P6₃/mmc InGaO₃ (0001)/P3₁21 GeO₂ (101̄0) interface | r²SCAN+rVV10 | d_min (film–substrate) 1.76 Å
CuPt-type Ga₂AsSb | PBEsol | formation energy per atom -0.2 eV/atom
Pb₂Sn₂S₃Te [Pmm2] | r2SCAN | maximum first-shell bond length around tin 3.316 Å
TaFeCoPb [F4̄3m] | r2SCAN | crystallographic density Dx 13.89 g/cm3 | avg. NN distance rNN 2.693 Å | cell length a 6.219 Å | average distance from the Ta site to its 8 nearest neighbors 2.693 Å
Na₁₄Cd₂O₉ [P3̄], Hᵢ center, growth conditions giving the lowest defect formation energy | r²SCAN with HSE06 band edges | formation energy with the Fermi level at midgap -0.08 eV
CsBe4As3 [P4/mmm], +1.5% uniaxial strain along [001] | PBEsol | hole eff. mass (directional harmonic avg.) 0.247 m_e | ΔE vs. the undeformed cell 0.846 meV/atom | uniaxial stress σ (positive in tension) 1.008 GPa
Ag₂CdSnTe₄ [I4̄2m], (110) surface, terminated by Ag₂Te₂ over CdSnTe₂, from the bulk band edges | r²SCAN+rVV10 | VBM depth below vacuum 5.5 eV
BiCuPtSe3 [P212121] | r2SCAN | electron effective mass along the b axis 0.27 m_e | electron effective mass me* along the a direction 0.44 m_e | effective electron mass in the c direction 0.47 m_e
Sr₂Pt₄AgSn₃ [P4̄m2] | r2SCAN | Sr-4d N(EF) per eV per Sr atom 0.37 | Pt-5d N(EF) per eV per Pt atom 0.31 | Ag-4d N(EF) per eV per Ag atom 0.063 | Sn-5s N(EF) per eV per Sn atom 0.057 | Sn-5p N(EF) per eV per Sn atom 0.54
TbZn₃ [Pnma] | r2SCAN | CIELAB lightness L* 78 | CIE a* 1 | CIELAB yellow-blue coordinate b* 0.00 | CIELAB chroma C* 1
Hf₃InN [Cmcm], spin-orbit: if heavy | the Boltzmann equation for a metal (on r²SCAN's electron-phonon coupling, with PBEsol's spin-orbit correction) | resistivity due to phonon scattering at 300 K, calculated with the r2SCAN functional and any correction for spin-orbit interaction 31.97 μΩ-cm | ρel-ph (T = 300 K, lowest-resistivity direction) 16.53 μΩ-cm | ratio of the resistivity along the least conductive direction to that along the most conductive 5.09 | electron MFP at 300 K (r²SCAN, incl. SOC correction if any) 5.6 nm | τ_Drude (300 K, r2SCAN, SOC-corrected where applicable) 11.3 fs | r2SCAN resistivity of a square wire of width 8 nm at 300 K, including any spin-orbit correction 23.5 μΩ-cm
aluminum sulfide [Cc], evaluated at temperature T = 300 K | r2SCAN | 50% thermal conductivity accumulation frequency at 100 nm grain size 79 cm⁻¹ | 90% thermal conductivity accumulation frequency at 100 nm grain size 188 cm⁻¹
Ba5Co5O14 [C2], neutral Ba vacancy, site 4c at 0.17 0.48 0.42, Ba-rich | r²SCAN+U | ΔM_tot 2 μ_B
NbMoS₄ [Cmm2] | r²SCAN+rVV10 shifted to the HSE06 gap | computed absorption onset relative to the band gap 0.22 eV | E_onset (direct absorption, α = 10/μm) 0.75 eV | direct contribution to the absorption coefficient at 589 nm 1.4 per μm | theoretical maximum power conversion efficiency of a 0.5 μm thick solar cell from direct absorption 13.5 %
LiNbPt₆ [P4/mmm] | r2SCAN | total DOS at the Fermi energy calculated with SOC 0.65 per eV per atom | spin-orbit-corrected cohesive energy E_coh 5.46 eV/atom
Ca3AsN [Pm-3m] | r2SCAN | wavenumber of the most intense infrared band 368 cm⁻¹ | IR intensity of the most intense mode 3799 km/mol | total infrared intensity 5252 km/mol | highest polar LO phonon frequency 475 cm⁻¹